First-principles data

Calculations on BaCa2BiAs (P4mm) with r2SCAN+rVV10 yield a bulk modulus B<sub>0</sub> of 27 GPa.